| Crystal | Symmetry | measured | Method | Result |
|---|---|---|---|---|
| MgAu2Ga | P63/mmc | - | r2SCAN meta-GGA | density ρ 11.20 g/cm³; energy above the convex hull of competing phases -24 meV/atom; crystal binding energy relative to isolated atoms 3.29 eV per atom; density of states at the Fermi level 0.21 per eV per atom |
| InAlAs<sub>2</sub> | No. 160 | - | optB86b-vdW | density ρ 4.70 g/cm³; energy above the convex hull of competing phases 27 meV/atom |
| Cs<sub>2</sub>CuTaS<sub>4</sub> | No. 5 | - | r2SCAN+rVV10 | density ρ 4.42 g/cm³; energy above the convex hull of competing phases -18 meV/atom; crystal binding energy relative to isolated atoms 4.61 eV per atom |
| OsRhSb<sub>5</sub>Se | No. 1 | - | r2SCAN+rVV10 | density ρ 8.40 g/cm³; energy above the convex hull of competing phases 35 meV/atom; crystal binding energy relative to isolated atoms 4.16 eV per atom |
| Sc<sub>3</sub>Be<sub>2</sub>Si<sub>2</sub>As | No. 166 | - | r2SCAN+rVV10 | density ρ 3.64 g/cm³; energy above the convex hull of competing phases 7 meV/atom; crystal binding energy relative to isolated atoms 5.02 eV per atom; density of states at the Fermi level 0.34 per eV per atom |
| Li<sub>9</sub>Al | No. 12 | - | DFT (PBE) | density ρ 0.81 g/cm³; crystal binding energy relative to isolated atoms 1.83 eV per atom; density of states at the Fermi level 0.37 per eV per atom |
| Ca2CdSnS4 | I4/mmm | - | vdW-DF-cx | density ρ 4.09 g/cm³; energy above the convex hull of competing phases 37 meV/atom; density of states at the Fermi level 0.06 per eV per atom |
| RbF3 | I4/mcm | - | r2SCAN+rVV10 | density ρ 3.44 g/cm³; energy above the convex hull of competing phases 18 meV/atom; crystal binding energy relative to isolated atoms 2.47 eV per atom |
| LiNbN<sub>2</sub> | No. 51 | - | r2SCAN meta-GGA | density ρ 4.58 g/cm³; energy above the convex hull of competing phases 15 meV/atom; crystal binding energy relative to isolated atoms 5.52 eV per atom |
| TiCl<sub>3</sub> (titanium trichloride) | No. 155 | TiCl3 (hexagonal): density = 2.64 g/cm³ (298 K); TiCl3 (phase not stated): cohesive energy = 3.93 eV per atom (heats of formation) | DFT (PBE) | density ρ 2.56 g/cm³; crystal binding energy relative to isolated atoms 4.00 eV per atom |
| Mg3CuIn2 | P4/mmm | - | r2SCAN meta-GGA | density ρ 5.03 g/cm³; energy above the convex hull of competing phases 35 meV/atom; crystal binding energy relative to isolated atoms 2.40 eV per atom; density of states at the Fermi level 0.34 per eV per atom |
| CaLa<sub>2</sub>B<sub>2</sub>N<sub>4</sub> | No. 71 | - | r2SCAN meta-GGA | density ρ 5.19 g/cm³; energy above the convex hull of competing phases 76 meV/atom; crystal binding energy relative to isolated atoms 6.00 eV per atom; density of states at the Fermi level 0.22 per eV per atom |
| SrMnHf<sub>2</sub>O<sub>6</sub> | No. 26 | - | r2SCAN+U | density ρ 7.76 g/cm³; energy above the convex hull of competing phases 58 meV/atom |
| Cu<sub>2</sub>HgS<sub>2</sub> | No. 5 | - | r2SCAN meta-GGA | density ρ 6.59 g/cm³; crystal binding energy relative to isolated atoms 3.03 eV per atom |
| NiPd<sub>2</sub>Be<sub>3</sub> | No. 164 | - | r2SCAN meta-GGA | density ρ 7.98 g/cm³; energy above the convex hull of competing phases 35 meV/atom; crystal binding energy relative to isolated atoms 4.54 eV per atom; density of states at the Fermi level 0.49 per eV per atom |
| MgMn<sub>5</sub>As<sub>4</sub> | No. 41 | - | r2SCAN meta-GGA | density ρ 4.62 g/cm³; crystal binding energy relative to isolated atoms 3.42 eV per atom |